DFT results

We ran r2SCAN meta-GGA on tetragonal Al4Ba3F4O16Sr9 (P422) (at a temperature of 600 K) and found that its median phonon mean free path for heat conduction is 4.3 nm, its median group velocity of heat-carrying phonons is 2.8 km/s and its median relaxation time τ of the heat carriers is 1.2 ps.